* CNAS (NbAl3Ca3Si2O14), Pr substitutional on Ca: HSE06 (remark: further charges may be stable; 4f levels left out) transition level above valence band (+1/0) 4.63 eV, transition level below conduction band (+1/0) 0.97 eV
* Cd2Pb4S3Se3 [C2/m, no. 12]: r2SCAN (remark: doubtful) electron effective mass 0.19 m_e
* GaZnCuSe3(010) surface [Cm, no. 8], film thickness 4.0 Å: HSE06 surface ionization energy 5.86 eV
* Sb3AsTe6 [P2_1/m, no. 11], electrons as charge carriers: HSE06 + SOC Seebeck coefficient at 300 K (doping 1e+18 per cm³) -345 μV/K, Seebeck coefficient at 300 K (doping 1e+19 per cm³) -168 μV/K, Seebeck coefficient at 300 K (doping 1e+20 per cm³) -41 μV/K, Seebeck coefficient at 300 K (doping 1e+21 per cm³) -18 μV/K
* NiAl (110) (Pm-3m)/SnSe (100) (Pnma) contact: r2SCAN+rVV10 with HSE06 band edges (remark: this method failed a lab check: a barrier's change between two metals on one substrate) electron barrier 0.500 eV, hole barrier 0.483 eV
* K2NiF4-type VSr2O4, Va_O migration, ion charge: -2, path: the easiest: r2SCAN+U on a learned potential's paths migration barrier 0.47 eV
* C18H30CdN4O6S2 [P-1, no. 2]: r2SCAN+rVV10 nearest neighbours (N–H) 1.02 Å, nearest neighbours (H–C) 1.08 Å, nearest neighbours (C–C) 1.37 Å, nearest neighbours (O–S) 1.46 Å, nearest neighbours (Cd–O) 2.35 Å
* Nb2MoO8 [P1]: r2SCAN (remark: signs depend on the cell's orientation) Pockels coefficient (r33) 0.72 pm/V, Pockels coefficient (r21) -0.64 pm/V, Pockels coefficient (r61) 0.58 pm/V, Pockels coefficient (r52) -0.32 pm/V, Pockels coefficient (r23) -0.31 pm/V, Pockels coefficient (r12) -0.30 pm/V